[r2SCAN] HfZrTiNi4As4 (Pm): stiffness coefficient c11 = 217 GPa, stiffness coefficient c12 = 102 GPa, stiffness coefficient c13 = 101 GPa, stiffness coefficient c22 = 232 GPa, stiffness coefficient c23 = 111 GPa, stiffness coefficient c33 = 263 GPa
[r2SCAN] orthorhombic Ca3TaN3 (Cmcm, #63): stiffness coefficient c44 = 56.3 GPa, stiffness coefficient c55 = 54.6 GPa, stiffness coefficient c66 = 61.6 GPa
[r2SCAN] GaBF4 (Pnma): stiffness coefficient c11 = 20.8 GPa, stiffness coefficient c12 = 16.4 GPa, stiffness coefficient c13 = 3.5 GPa, stiffness coefficient c22 = 26.9 GPa, stiffness coefficient c23 = 5.6 GPa, stiffness coefficient c33 = 20.5 GPa
[r2SCAN] hexagonal SrAgP (P6_3/mmc, #194): stiffness coefficient c11 = 143 GPa, stiffness coefficient c12 = 48.4 GPa, stiffness coefficient c13 = 28.9 GPa, stiffness coefficient c33 = 83.5 GPa, stiffness coefficient c44 = 33.7 GPa
[r2SCAN] Ca2RhSi2 (C2/m): stiffness coefficient c46 = 0.5 GPa
[r2SCAN] Na2CuSi4O10 (P-1): stiffness coefficient c11 = 179 GPa, stiffness coefficient c12 = 30.0 GPa, stiffness coefficient c13 = 36.2 GPa, stiffness coefficient c22 = 59.4 GPa, stiffness coefficient c23 = 32.1 GPa, stiffness coefficient c33 = 181 GPa
[r2SCAN] monoclinic Sr3NiZn3 (C2/m, #12): stiffness coefficient c46 = 1.2 GPa
[r2SCAN] orthorhombic YNiAl4 (Cmcm, #63): stiffness coefficient c44 = 57.3 GPa, stiffness coefficient c55 = 89.1 GPa, stiffness coefficient c66 = 74.1 GPa
[r2SCAN] orthorhombic Hf4Fe3Rh (Pmmm, #47): stiffness coefficient c44 = 104 GPa, stiffness coefficient c55 = 63.8 GPa, stiffness coefficient c66 = 62.5 GPa
[r2SCAN] tetragonal CmSi2 (I4_1/amd, #141): stiffness coefficient c11 = 125 GPa, stiffness coefficient c12 = 54.0 GPa, stiffness coefficient c13 = 74.8 GPa, stiffness coefficient c33 = 137 GPa, stiffness coefficient c44 = 38.3 GPa, stiffness coefficient c66 = 64.1 GPa
[r2SCAN] tetragonal Be2SnGeAs4 (I-4, #82): stiffness coefficient c16 = 0.2 GPa
[r2SCAN] monoclinic Ca2SiF8 (C2/m, #12): stiffness coefficient c44 = 22.6 GPa, stiffness coefficient c55 = 57.0 GPa, stiffness coefficient c66 = 9.8 GPa, stiffness coefficient c15 = -9.7 GPa, stiffness coefficient c25 = 13.3 GPa, stiffness coefficient c35 = -5.9 GPa